Computed values

r2SCAN+U gives BaYFe4O7 [P1] a conventional cell volume (Z = 1) of 180.6 Å³.
r2SCAN gives Ga5AlN6 [P3m1] a cell volume of 134.6 Å³ and a number of formula units Z of 1.
LDA gives orthorhombic Pb2TeS [Pmmm, orthorhombic] a cell volume V of 339.2 Å³ and a number of formula units Z of 3.
r2SCAN+D4 gives monoclinic PBrCl3 [Cm, monoclinic] a conventional cell volume of 617.2 Å³, a number of formula units Z of 4 and a volume per atom of 30.86 Å³.
MACE-MPA-0 (machine-learned potential) gives sphalerite-type CdSe a cell volume V of 242.4 Å³ and a number of atoms in the cell of 8.
PET-OMAD-S (machine-learned potential) gives Al2AsSb [Pmn21] a conventional cell volume of 206.5 Å³ and a number of formula units Z of 2.
PET-OMat-S (machine-learned potential) predicts that monoclinic Co2P2O7 [P21/c, monoclinic] has a unit cell volume (Z = 2) of 242.1 Å³.
r2SCAN gives cubic GdNiSb [F-43m, cubic] a volume of the unit cell (12 atoms) of 259.1 Å³.
r2SCAN predicts that Ti6CuGa [P-4m2] has a conventional cell volume (80 atoms) of 1262 Å³.
PBEsol gives Ti3Ga [I4/mmm] a volume of the conventional unit cell (8 atoms) of 126.5 Å³.
r2SCAN+rVV10 predicts that MgTlI3 [P21/m] has a cell volume (Z = 2) of 368.5 Å³.
r2SCAN gives orthorhombic ordered Hf1.5Ti2.5Zn [Amm2, orthorhombic] a conventional cell volume (20 atoms) of 363.1 Å³ and a volume per atom of 18.15 Å³.
PBEsol predicts that rhombohedral BaCrS2O8 [R-3, rhombohedral] has a unit-cell volume (hexagonal axes, 36 atoms) of 457.6 Å³.
r2SCAN gives monoclinic Y2Ga2Al [C2/m, monoclinic] a volume of the unit cell (20 atoms) of 434.8 Å³.
r2SCAN predicts that cubic Pd15Al16 [Fm-3m, cubic] has a cell volume (Z = 4) of 1798 Å³.
r2SCAN gives tetragonal MgTaRh2 [P4/mmm, tetragonal] a unit cell volume of 62.40 Å³ and a number of atoms in the cell of 4.